DFT results

SrCa₂La in P4/mmm / PET-OMAD-S (machine-learned potential) / unit cell volume (Z = 1) 163.4 Å³
indium selenochloride in P3m1 / r2SCAN+rVV10 / unit cell volume (3 atoms) 79.44 Å³
tin hexaselenohypodiphosphate in P2₁/c / optB86b-vdW / unit cell volume 507.8 Å³ / number of formula units Z 2 / volume per atom 25.39 Å³
wolframite-type magnesium molybdate in P2/c / r²SCAN / unit cell volume 130.6 Å³ / number of formula units Z 2
CaInAs in P6₃/mmc / r²SCAN / unit cell volume 153.8 Å³ / number of formula units Z 2
BaHfAs2 in R-3m / rev-vdW-DF2 / unit cell volume (hexagonal axes) 322.3 Å³ / number of formula units Z 3
ZrVSe₂Te₂ in P3m1 / r2SCAN+rVV10 / unit cell volume 155.4 Å³ / number of formula units Z 1
Bi₂S₅ in C2 / r²SCAN / unit cell volume 1615 Å³ / number of formula units Z 8
MgZr₃Cu₄ in Im3̄m / PBE / unit cell volume 274.7 Å³ / number of formula units Z 2
L12 Ni3Mn in Pm-3m / r²SCAN / unit cell volume 44.71 Å³ / number of formula units Z 1
C₄H₁₂Br₄FeP in F4̄3m / r2SCAN+D3(BJ) / unit cell volume 1330 Å³ / number of atoms in the cell 88
GeBiSbTe₄ in R3m / rev-vdW-DF2 / unit cell volume (hexagonal axes) 668.6 Å³ / number of formula units Z 3 / volume per atom 31.84 Å³
AgGaSTe in Cc / PBEsol / unit cell volume 400.4 Å³ / number of atoms in the cell 16 / volume per atom 25.03 Å³
EuCrOsO6 in P-31c / r²SCAN / unit cell volume 226.3 Å³ / number of formula units Z 2
HfSnC₂ in Cm / PET-MAD-S 1.6 (machine-learned potential) / unit cell volume (24 atoms) 381.3 Å³
Ru₂FeAl in Fm3̄m / r²SCAN (remark: not the ground state) / unit cell volume (Z = 4) 209.3 Å³
lithium hexafluoroniobate in R3̄ / r²SCAN / unit cell volume (hexagonal axes, Z = 3) 319.0 Å³
Y₃Ni₂CuSi₅S in Pmmn / r²SCAN / unit cell volume 396.5 Å³ / number of formula units Z 2
RbAlAsH in P3m1 / optPBE-vdW / unit cell volume 94.43 Å³ / number of formula units Z 1
B1 caesium bromide / MACE-MPA-0 (machine-learned potential) / unit cell volume 395.2 Å³ / number of atoms in the cell 8
Y4PbS2 in Cmcm / r2SCAN+rVV10 / unit cell volume (Z = 4) 700.0 Å³
NaCuZnSnS4 in I-4 / HSEsol / unit cell volume 346.9 Å³ / number of formula units Z 2
Li₂MgFeF₇ in Ima2 / PBE+U / unit cell volume (Z = 4) 541.6 Å³
K2ZnZrS4 in P2/m / PET-MAD-S 1.6 (machine-learned potential) / unit cell volume (8 atoms) 181.6 Å³